Sm$_{2}$Mo$_{2}$O$_{7}$ (I4$_{1}$/a, no. 88) was studied in r2SCAN+U, where its Curie temperature excluding 4f moments equals 154 K, its mean-field transition temperature T$_{MF}$ without 4f moments equals 234 K, its θ$_{CW}$ without 4f moments equals 234 K, its total magnon bandwidth W$_{mag}$ equals 87 meV, its spin wave stiffness parameter D$_{sw}$ equals 137 meV Å² and its exchange stiffness parameter equals 1.6 pJ/m.